YSc3O6 [P21/m], Mg on Y's site by DD-RSH-CAM -> trap level E_t − E_v (+/0) 1.47 eV, trap depth E_c − E_t (+/0) 3.95 eV, trap level E_t − E_v (0/-) 1.49 eV, trap depth E_c − E_t (0/-) 3.93 eV
diamond cubic silicon [Fd-3m], (S_Si–Ga_Si) defect complex by hybrid DFT (HSE06) -> trap level E_t − E_v (+/0) 0.96 eV, trap depth E_c − E_t (+/0) 0.18 eV
In2TeSe4 [I4/m], F_Se by r²SCAN+rVV10 with HSE06 band edges -> trap level E_t − E_v (+/-) 1.21 eV, trap depth E_c − E_t (+/-) 0.84 eV
scheelite calcium tungsten oxide, N_O by r²SCAN with HSE06 band edges -> trap level E_t − E_v (0/-) 2.29 eV, trap depth E_c − E_t (0/-) 3.40 eV
γ-TeO2 [P212121], interstitial H by hybrid DFT (HSE06) -> trap level E_t − E_v (+/-) 3.33 eV, trap depth E_c − E_t (+/-) 0.92 eV
orthorhombic Cu2BaSe2, Ba_Cu, on the 4c site with fractional coordinates (0.06, 0.25, 0.89) by r²SCAN with HSE06 band edges (remark: further charges may be stable) -> trap level E_t − E_v (+/0) 1.68 eV, trap depth E_c − E_t (+/0) 0.01 eV
Al3InP4 [P-43m], V_In by hybrid DFT (HSE06) -> trap level E_t − E_v (2-/3-) 1.74 eV, trap depth E_c − E_t (2-/3-) 0.67 eV
magnesium chromate (MgCrO4) [Cmcm], V_O, Wyckoff site 8f, x = 0, y = 0.25, z = 0.04 by hybrid DFT (HSE06) (remark: further charges may be stable) -> trap level E_t − E_v (2+/+) 1.33 eV, trap depth E_c − E_t (2+/+) 2.45 eV
SnSiSe3 [P21/c], Sb_Sn by hybrid DFT (HSE06) (remark: further charges may be stable) -> trap level E_t − E_v (+/-) 1.47 eV, trap depth E_c − E_t (+/-) 0.74 eV
GaInAg2Te2Se2 [C2], V_Te by hybrid DFT (HSE06) (remark: further charges may be stable) -> trap level E_t − E_v (2+/0) 0.47 eV, trap depth E_c − E_t (2+/0) 0.68 eV
Zn2Ge2AsP3 [C2], H_i by hybrid DFT (HSE06) -> trap level E_t − E_v (+/-) 1.15 eV, trap depth E_c − E_t (+/-) 0.64 eV
BaCuSF [P4/nmm], Ba on Cu's site by DD-RSH-CAM (remark: further charges may be stable) -> trap level E_t − E_v (+/0) 3.06 eV, trap depth E_c − E_t (+/0) 0.69 eV, trap level E_t − E_v (0/-) 3.32 eV, trap depth E_c − E_t (0/-) 0.43 eV, trap level E_t − E_v (-/3-) 3.68 eV, trap depth E_c − E_t (-/3-) 0.07 eV
Ga27As26N [P1], As_i by hybrid DFT (HSE06) -> trap level E_t − E_v (+/0) 0.08 eV, trap depth E_c − E_t (+/0) 0.99 eV
SnZrF6 [P2/c], V_F, 4g site at (0.11, 0.2, 0.03) by DD-RSH-CAM (remark: further charges may be stable) -> trap level E_t − E_v (+/-) 5.03 eV, trap depth E_c − E_t (+/-) 1.54 eV
LaZnSbO [P4/nmm], Li on Zn's site by hybrid DFT (HSE06) -> trap level E_t − E_v (0/-) 0.01 eV, trap depth E_c − E_t (0/-) 0.57 eV
SnAlCuSe4 [I-4], V_Al by r²SCAN+rVV10 with HSE06 band edges (remark: further charges may be stable) -> trap level E_t − E_v (2-/3-) 1.21 eV, trap depth E_c − E_t (2-/3-) 0.38 eV
strontium bismuth niobate (SrBi2Nb2O9) [Cmc21], Ti_Nb by hybrid DFT (HSE06) -> trap level E_t − E_v (+/-) 1.04 eV, trap depth E_c − E_t (+/-) 2.60 eV
BiAlNi2Ti2 [I-42d], Sn_Bi by hybrid DFT (HSE06) -> trap level E_t − E_v (0/-) 0.03 eV, trap depth E_c − E_t (0/-) 0.64 eV
stannite-type copper zinc silicon sulfide, Fe_Zn by r²SCAN with HSE06 band edges (remark: further charges may be stable) -> trap level E_t − E_v (+/0) 0.29 eV, trap depth E_c − E_t (+/0) 2.25 eV, trap level E_t − E_v (0/-) 2.04 eV, trap depth E_c − E_t (0/-) 0.51 eV
Be2CdSe3 [Fdd2], Be_i by r²SCAN with HSE06 band edges -> trap level E_t − E_v (-/2-) 2.71 eV, trap depth E_c − E_t (-/2-) 0.64 eV
MgBa2B6O12 [R-3], Li_Mg by DD-RSH-CAM (remark: further charges may be stable) -> trap level E_t − E_v (0/-) 2.67 eV, trap depth E_c − E_t (0/-) 6.80 eV
Zn2VN3 [Cmc21], O on N's site, site 8b at 0.15 0.18 0.39 by r²SCAN with HSE06 band edges (remark: further charges may be stable) -> trap level E_t − E_v (+/0) 2.19 eV, trap depth E_c − E_t (+/0) 0.16 eV
Sc4Ba3O9 [R-3m], Sc_i by DD-RSH-CAM -> trap level E_t − E_v (3+/2+) 4.95 eV, trap depth E_c − E_t (3+/2+) 1.15 eV
Ag2CuAsO4 [P1], Si on As's site by hybrid DFT (HSE06) -> trap level E_t − E_v (0/-) 0.68 eV, trap depth E_c − E_t (0/-) 0.41 eV